r²SCAN predicts that MgCuIn (P-62m) has a width of hyperbolic range of 0.00 eV and a mean interband ε2 from 800 to 2500 nm of 56.

r²SCAN predicts that SrMg2Ga (P4/nmm) has an electrons per atom (filled shells, Ga 4s) of 1.7, a band centre from the Fermi level (filled shells, Ga 4s) of -5.99 eV, an electrons per atom (filled shells, Ga 4p) of 3.6 and a band centre from the Fermi level (filled shells, Ga 4p) of -1.52 eV.

r2SCAN+rVV10 gives Sn4GeSe5 (I4) a distance to the next valence band of 0.29 eV.

r2SCAN+rVV10 predicts that PbGa2Br2Cl2 (C2/m) has a field gradient Vzz (Br) of 10.8 ×10²¹ V/m², a field gradient's asymmetry (Br) of 0.35, a quadrupole coupling size (Br) of 80.4 MHz, a highest NQR line (Br) of 41.0 MHz, a field gradient Vzz (Cl) of -5.35 ×10²¹ V/m² and a field gradient's asymmetry (Cl) of 0.28.

r²SCAN gives Ta2Pd8Ga (Immm) a states at the Fermi level per eV per atom of its element (Ta 5d) of 0.63, a states at the Fermi level per eV per atom of its element (Pd 4d) of 0.15, a states at the Fermi level per eV per atom of its element (Ga 4s) of 0.030 and a states at the Fermi level per eV per atom of its element (Ga 4p) of 0.18.

GGA-PBEsol predicts that Cu3Ag (P-6m2) has a lowest optical phonon at the zone centre (negative if imaginary) of 60.41 cm⁻¹, a resistivity from phonons at 300 K (in the basal plane) of 2.896 μΩ cm, a resistivity from phonons at 300 K (along c) of 2.866 μΩ cm, an electron-phonon coupling constant λ of 0.189 and an electrons' mean free path at 300 K of 26.97 nm.

r²SCAN gives a neutral Ge vacancy in La3Pd4Ge4 (Immm) (site 4i at 0 0 0.45, Ge-rich) a unrelaxed formation energy of 2.35 eV and a change of net moment of 0.0 μB.

r²SCAN gives a Be_{i} center in Zr6P2O (C2/m) a binding energy of one added Be atom of -1.05 eV, a volume that one added Be atom takes up of 12.8 Å³ and a change of the cell's net moment with one Be atom added of 0.00 μB.

HSE predicts that Sr2CeHfO6 (P21/c) has a calculated band gap of 4.32 eV.

r²SCAN gives FeNiB2 (Pmc21) a shear modulus of 151 GPa and a Young's modulus of 378 GPa.

r²SCAN gives YMgRhAg (F-43m) a shear modulus of 21.6 GPa, a Young's modulus of 60.1 GPa, a Poisson ratio of 0.39, a density of 6.99 g/cm³, a hydrostatic bulk modulus of 91.5 GPa and a universal anisotropy index of 0.11.

r2SCAN+rVV10 gives RbSrCl3 (Pnma) a rms displacement at 298 K (Cl, a) of 0.187 Å, a rms displacement at 298 K (Cl, b) of 0.206 Å and a rms displacement at 298 K (Cl, c) of 0.201 Å.

HSE06+SOC predicts that Mg3Ta6O11 (P-3m1) has a undoped Seebeck coefficient (600 K) of -215 μV/K and a undoped Seebeck coefficient (900 K) of -197 μV/K.

r²SCAN predicts that Zr4PdSn (P4/mcc) (remark: metallic, and in good metals electrons carry most of the heat) has a bulk over shear modulus of 3.23, a longitudinal sound speed of 4.70 km/s, a transverse sound speed of 2.20 km/s, a mean sound speed of 2.48 km/s, a Debye temperature of 264 K and a minimum lattice thermal conductivity of 0.65 W/(m K).

r²SCAN predicts that GaAl2N3 (Cc) has a calculated least direct gap slope with log volume of -8.22 eV and a hydrostatic bulk modulus of 206 GPa.

HSE predicts that the (110) surface of MgVN2 (P2/c) (ending in N over Mg, from the bulk band edges) has a surface electron affinity of 3.35 eV.

r²SCAN predicts that Cs3(CO3)F (R-3c) has a density of 4.39 g/cm³, an energy above competing phases of 12 meV/atom and a cohesive energy of 4.50 eV/atom.

r2SCAN+rVV10 with HSE06 band edges predicts that the IrO2 (110)/1L-ZrS2 junction (remark: this method failed a lab check: a barrier's change between two contacts, against spectra) has an electron barrier of 0.853 eV and a hole barrier of 1.13 eV.

r²SCAN predicts that Y6CO2N3 (C2/m) has a mean Bader charge (Y) of 1.90 e, a mean Bader charge (C) of -2.31 e, a mean Bader charge (O) of -1.54 e and a mean Bader charge (N) of -2.00 e.

HSE gives TcMn3Po4 (Pban) a calculated least direct gap of 1.09 eV.

r²SCAN predicts that a V_{As} (q = 0) center in NaCl-type thulium arsenide (As-rich) has a unrelaxed formation energy of 3.88 eV.

r2SCAN+rVV10 predicts that AuGaCl5 (C2/c) has a calculated band gap of 0.00 eV.

r²SCAN gives Mg8RuAu2 (Immm) a permittivity at 633 nm (ε1) of -5.3 and a permittivity at 633 nm (ε2) of 20.

DFT-LDA predicts that L12 Pt3In (Pm-3m) (+2.4% uniaxial strain along [001]) has a density of states within about 0.2 eV of the Fermi level of 0.746 states/eV per atom, a mean Fermi velocity of 3.966 10⁵ m/s, an energy relative to the unstrained cell of 4.614 meV/atom and a uniaxial stress, positive in tension of 3.810 GPa.